Computed values

vdW-DF3-opt2 predicts that cubic EuB6 (Pm-3m) has a bulk modulus B0 of 159 GPa. As measured, it has a bulk modulus of 157 GPa (single crystal, 298 K, X-ray compression).

r²SCAN gives trigonal Cd2SrP2 (P-3m1) a bulk modulus B0 of 59 GPa.

r²SCAN gives VCrRuGa (F-43m) a bulk modulus B0 of 189 GPa.

r²SCAN gives NiRhGe4 (P4/mmm) a bulk modulus B0 of 130 GPa.

r²SCAN predicts that Cd5Se4S (P3m1) has a bulk modulus B0 of 53 GPa.

r²SCAN predicts that orthorhombic PdFe7 (Pmmm) has a bulk modulus B0 of 180 GPa.

r²SCAN predicts that tetragonal GaZn2Rh4Zr (P4/mmm) has a bulk modulus B0 of 198 GPa.

r2SCAN+rVV10 gives monoclinic La6Si2AsTe3 (C2/m) a bulk modulus B0 of 61 GPa.

r²SCAN predicts that monoclinic Zn3Cu8 (C2/m) has a bulk modulus B0 of 147 GPa.

r²SCAN gives orthorhombic InCa4GeN2 (Amm2) a bulk modulus B0 of 55 GPa.

r²SCAN gives MgCdS2 (P-4m2) a bulk modulus B0 of 60 GPa.

MACE-MPA-0 (machine-learned potential) gives Cu7PtIn (Imm2) a bulk modulus B0 of 128 GPa.